Computed values

RhLi7 in Fm-3m (+1.12% shear strain between [001] and [110]) was studied in PBEsol+DMFT, where its Sommerfeld coefficient γ equals 7.440 mJ/(mol K²).

Within PBEsol+DMFT, As2 La2 O2 Pd1 Zn1 in No. 115 is found to have a Sommerfeld coefficient γ of 10.104 mJ/(mol K²).